Computed values

* TlBaSeBr in R-3m, no. 166: r²SCAN+rVV10 shortest Tl–Se distance 3.14 angstrom, shortest Ba–Br distance 3.17 angstrom
* CsK4CuO2S in P4/mmm, no. 123, in the RbK4CuO2S lattice: MACE-MPA-0 (machine-learned potential) lowest Γ-point phonon frequency excluding acoustic modes (imaginary reported as negative) 28.81 cm⁻¹
* Na2Cr2TiTe6 in C2/m, no. 12: r²SCAN+rVV10 D(E_F) 0.11 per eV per atom
* Ba2P2TeO9 in P-1, no. 2, H_i: HSE06 hybrid DFT trap level E_t − E_v (+/-) 3.45 eV, trap depth E_c − E_t (+/-) 1.71 eV
* Ba2TiRuO6 in P4/mmm, no. 123: MACE-MPA-0 (machine-learned potential) Voigt–Reuss–Hill shear modulus 79.53 GPa, E_VRH 205.1 GPa, elastic stiffness coefficient c11 249.4 GPa, elastic stiffness coefficient c12 121.3 GPa, elastic stiffness coefficient c13 120.0 GPa, elastic stiffness coefficient c33 242.0 GPa
* Ca2MgGeN in P4/mmm, no. 123: r2SCAN meta-GGA bare intraband plasma frequency ħω_p 3.31 eV, lowest of the three principal unscreened plasma energies 2.19 eV, lowest volume plasmon energy E_p 2.06 eV, width of the transparent window on the high-energy side of the plasmon 0.00 eV, solar absorptance α_s (opaque) 60 %, luminous transmittance of a 10 nm thick film 57 %
* VMo4Ir5 in P4/mmm: r2SCAN meta-GGA n(V 3d) per atom summed over filled states 3.9, V 3d-band center vs. E_F (occupied states) -2.05 eV, n(Mo 4d) per atom summed over filled states 5.2, Mo 4d-band center vs. E_F (occupied states) -3.05 eV, n(Ir 5d) per atom summed over filled states 7.8, Ir 5d-band center vs. E_F (occupied states) -3.56 eV
* La3Mg4Sn4 in Immm: r2SCAN meta-GGA ΔH_f -0.63 eV per atom
* La2Pd2Cu15 in R-3m, no. 166: r2SCAN meta-GGA width of the hyperbolic frequency range 0.00 eV, mean imaginary part of the interband dielectric function from 800 to 2500 nm 55
* NaLuS2 in R-3m, no. 166, F_S: r²SCAN with HSE06 band edges (remark: further charges may be stable) trap level E_t − E_v (+/0) 3.23 eV, trap depth E_c − E_t (+/0) 0.05 eV
* LiGeAs in R-3m, no. 166, in the LiSnAs lattice: r²SCAN+rVV10 average nearest-neighbor distance ⟨d_NN⟩ 2.681 angstrom, average Ge-site bond length (3 nearest neighbors) 2.721 angstrom
* Ni4Cu3Ga2 in P-3m1, no. 164: r2SCAN meta-GGA width of the hyperbolic frequency range 0.00 eV, mean imaginary part of the interband dielectric function from 800 to 2500 nm 43
* Mg17OsS18 in P4/mmm, no. 123: r²SCAN+rVV10 B_0 85 GPa
* Sr18NiTi6Ge2O36 in Fmmm, no. 69: r²SCAN, of the electrons alone, at long wavelengths refractive index 2.166, refractive index anisotropy (Δn) 0.105
* Y5Si3 on Si(001), with segregated H: r2SCAN meta-GGA interfacial energy 0.27 J m⁻²
* SrAg4Sb2 in R-3m, no. 166, Mn in dilute solid solution: r2SCAN meta-GGA (remark: it replaces Ag; with a chemical potential of 0.0 eV for the replaced atom) E_sol relative to the pure solute element 0.12 eV